| compound | space group | functional | result |
|---|---|---|---|
| Mo4 O16 Pb3 Sn1 | R3, #146 | r²SCAN | volume of the conventional unit cell (hexagonal axes, Z = 3) 1183 Å³ |
| As4 Cs4 Si1 Ti1 | I222, #23 | r²SCAN | volume of the conventional unit cell (20 atoms) 730.0 Å³ |
| CuPt-ordered GaP0.5As0.5 | R3m, #160 | SevenNet-0+D3(BJ) (machine-learned potential) | volume of the conventional unit cell (hexagonal axes, 12 atoms) 257.0 Å³ |
| W2C | P-31m | GGA-PBEsol | volume of the conventional unit cell (9 atoms) 111.0 Å³; volume per atom 12.33 Å³ |
| Hf2PtNiGe2 | Cm | r²SCAN | volume of the conventional unit cell 213.6 Å³; number of atoms in the cell 12 |
| Cd6 Hg1 Te7 | R3m, #160 | RPBE | volume of the conventional unit cell (hexagonal axes) 1601 Å³; number of formula units Z 3 |
| Cd2 Hg1 S1 Te2 | C2, #5 | PET-OMat-S (machine-learned potential) | volume of the conventional unit cell (12 atoms) 350.8 Å³ |
| Ru1 Ti3 | Immm, #71 | r²SCAN | volume of the conventional unit cell (8 atoms) 125.4 Å³; volume per atom 15.67 Å³ |
| Tl3CoCl6 | R-3 | r2SCAN+U | volume of the conventional unit cell (hexagonal axes, Z = 3) 820.8 Å³; volume per atom 27.36 Å³ |
| Ge2 Na2 Se5 | P21/c, #14 | r²SCAN | volume of the conventional unit cell 2105 Å³; number of atoms in the cell 72; volume per atom 29.24 Å³ |
| PtNi3Ge2Si2 | Amm2 | GGA-PBE | volume of the conventional unit cell (Z = 2) 213.9 Å³; volume per atom 13.37 Å³ |
| Sr2Y2S5 | P21/m | r²SCAN | volume of the conventional unit cell 922.0 Å³; number of atoms in the cell 36 |
| B2 Mg1 Rh2 | C2/c, #15 | r²SCAN | volume of the conventional unit cell (20 atoms) 286.8 Å³; volume per atom 14.34 Å³ |
| Al2 W1 | Fm-3m, #225 | EAM (force field) | volume of the conventional unit cell 263.9 Å³; number of atoms in the cell 12; volume per atom 21.99 Å³ |
| samarium vanadate (SmVO4) | P21/c, #14 | r2SCAN+U | volume of the conventional unit cell (24 atoms) 310.8 Å³; volume per atom 12.95 Å³ |
| Cs2 Hg1 Se4 Zn2 | C2/m, #12 | r2SCAN+rVV10 | volume of the conventional unit cell 522.4 Å³; number of formula units Z 2 |